Simulation summary

SrZnInP2 (strontium zinc indium phosphide) (R-3m, rhombohedral) by r²SCAN → hole mass in the heaviest direction 0.685 mₑ, holes' distance to the next band at their edge 0.42 eV, mean mass of the heavier carrier 0.28 mₑ
In4Te4SeS (P1, triclinic) by r²SCAN+rVV10 → hole mass in the heaviest direction 2.43 mₑ, holes' distance to the next band at their edge 0.23 eV, electrons' least distance to the next band, among the states near their edge 0.14 eV, holes' least distance to the next band, among the states near their edge 0.14 eV, distance from the electrons' edge to the other spin's 0.00 eV, distance from the holes' edge to the other spin's 0.00 eV
B2SeS (P3m1) by r²SCAN → hole mass in the heaviest direction 2.33 mₑ, density-of-states mass of the holes 1.37 mₑ, holes' distance to the next band at their edge 0.72 eV, holes' least distance to the next band, among the states near their edge 0.66 eV, limited density-of-states mass of the electrons 3.15 mₑ
CsTlI3 (R-3) by r²SCAN+rVV10 → hole mass in the heaviest direction 0.73 mₑ, holes' distance to the next band at their edge 0.71 eV, electrons' least distance to the next band, among the states near their edge 4.03 eV, holes' least distance to the next band, among the states near their edge 0.62 eV, greatest mass of either carrier in any direction 0.73 mₑ, greater of the two carriers' density-of-states masses 3.36 mₑ
GaGeSe (P-3m1) by r²SCAN+rVV10 (remark: or more) → hole mass in the heaviest direction 50 mₑ
cubic perovskite lead metagermanate by r²SCAN → hole mass in the heaviest direction 0.62 mₑ, holes' distance to the next band at their edge 1.47 eV, electrons' least distance to the next band, among the states near their edge 5.00 eV, holes' least distance to the next band, among the states near their edge 1.29 eV
MgMn2Sb2 (magnesium manganese antimonide) (P-3m1, trigonal) by r²SCAN+rVV10 → hole mass in the heaviest direction 1.73 mₑ, holes' distance to the next band at their edge 0.14 eV, electrons' least distance to the next band, among the states near their edge 0.45 eV, holes' least distance to the next band, among the states near their edge 0.00 eV
Na2PbF6 (sodium hexafluoroplumbate(IV)) (P42/mnm, tetragonal) by r²SCAN+rVV10 → hole mass in the heaviest direction 8.28 mₑ, holes' distance to the next band at their edge 0.20 eV, electrons' least distance to the next band, among the states near their edge 0.44 eV, holes' least distance to the next band, among the states near their edge 0.00 eV, distance from the electrons' edge to the other spin's 0.00 eV, distance from the holes' edge to the other spin's 0.00 eV
chalcopyrite silver aluminum diselenide by r²SCAN+rVV10 → hole mass in the heaviest direction 1.37 mₑ, holes' distance to the next band at their edge 0.28 eV, electrons' least distance to the next band, among the states near their edge 0.94 eV, holes' least distance to the next band, among the states near their edge 0.20 eV, distance from the electrons' edge to the other spin's 0.00 eV, distance from the holes' edge to the other spin's 0.00 eV
cubic cesium trichlorostannate by r²SCAN+rVV10 → hole mass in the heaviest direction 0.09 mₑ, holes' distance to the next band at their edge 3.00 eV, electrons' least distance to the next band, among the states near their edge 0.00 eV, holes' least distance to the next band, among the states near their edge 3.00 eV, greatest mass of either carrier in any direction 0.33 mₑ
AgCrGeS4 (Pm, monoclinic) by r²SCAN (remark: or more) → hole mass in the heaviest direction 50 mₑ
antifluorite potassium monoxide by r²SCAN → hole mass in the heaviest direction 5.517 mₑ, holes' distance to the next band at their edge 0.00 eV
ZrBr2 (zirconium(II) bromide) (P63/mmc, hexagonal) by r²SCAN → hole mass in the heaviest direction 3.70 mₑ, holes' distance to the next band at their edge 0.10 eV, electrons' least distance to the next band, among the states near their edge 0.37 eV, holes' least distance to the next band, among the states near their edge 0.00 eV, mean mass of the heavier carrier in r2SCAN 0.67 mₑ, contrast between the electrons' and the holes' directions in r2SCAN 7.7
Na2SrCdSb2 (sodium strontium cadmium antimonide) (Pmc21, orthorhombic) by r²SCAN → hole mass in the heaviest direction 7.34 mₑ, holes' distance to the next band at their edge 0.04 eV, electrons' least distance to the next band, among the states near their edge 0.49 eV, holes' least distance to the next band, among the states near their edge 0.04 eV, distance from the electrons' edge to the other spin's 0.00 eV, distance from the holes' edge to the other spin's 0.00 eV
LuSI (Pmmn, orthorhombic) by r²SCAN → hole mass in the heaviest direction 1.27 mₑ, density-of-states mass of the holes 0.73 mₑ, holes' distance to the next band at their edge 0.25 eV, holes' least distance to the next band, among the states near their edge 0.19 eV
LiFeSe2 (lithium iron selenide) (I-42d, tetragonal) by r²SCAN+rVV10 → hole mass in the heaviest direction 1.09 mₑ, holes' distance to the next band at their edge 0.23 eV, electrons' least distance to the next band, among the states near their edge 0.17 eV, holes' least distance to the next band, among the states near their edge 0.16 eV
rhombohedral K2Sn2O3 by r²SCAN+rVV10 → hole mass in the heaviest direction 0.41 mₑ, holes' distance to the next band at their edge 2.28 eV, electrons' least distance to the next band, among the states near their edge 0.00 eV, holes' least distance to the next band, among the states near their edge 2.18 eV, mean mass of the heavier carrier 0.46 mₑ
Ca2CuZn2P3 (calcium copper zinc phosphide) (P63/mmc, hexagonal) by r²SCAN → hole mass in the heaviest direction 2.55 mₑ, holes' distance to the next band at their edge 0.00 eV, electrons' least distance to the next band, among the states near their edge 0.00 eV, holes' least distance to the next band, among the states near their edge 0.00 eV, mean mass of the heavier carrier 0.54 mₑ
InSiHS (Pmn21, orthorhombic) by r²SCAN+rVV10 (remark: or more) → hole mass in the heaviest direction 50 mₑ
LiGe2N3 (Cmc21) by r²SCAN → hole mass in the heaviest direction 6.05 mₑ, holes' distance to the next band at their edge 0.06 eV, electrons' least distance to the next band, among the states near their edge 1.86 eV, holes' least distance to the next band, among the states near their edge 0.00 eV
ordered Sn0.5Ge0.5S (Pmn21, orthorhombic) by r²SCAN+rVV10 → hole mass in the heaviest direction 2.53 mₑ, holes' distance to the next band at their edge 0.45 eV, electrons' least distance to the next band, among the states near their edge 0.50 eV, holes' least distance to the next band, among the states near their edge 0.11 eV, electron mass in the lightest direction within the layers 0.30 mₑ, ratio of the heaviest to the lightest electron mass within the layers 1.4
CdCl2 (cadmium(II) chloride) (R-3m, rhombohedral) by r²SCAN+rVV10 → hole mass in the heaviest direction 2.457 mₑ, holes' distance to the next band at their edge 0.09 eV, mean hole mass within the layers 2.46 mₑ
CsCN (R3m) by r²SCAN+rVV10 → hole mass in the heaviest direction 6.02 mₑ, holes' distance to the next band at their edge 2.07 eV, electrons' least distance to the next band, among the states near their edge 0.00 eV, least vertical distance from the holes' band to the next, near its edge 1.58 eV
PbPo(BO3)2 (R-3, rhombohedral) by r²SCAN → hole mass in the heaviest direction 1.11 mₑ, holes' distance to the next band at their edge 2.02 eV, electrons' least distance to the next band, among the states near their edge 0.67 eV, holes' least distance to the next band, among the states near their edge 1.90 eV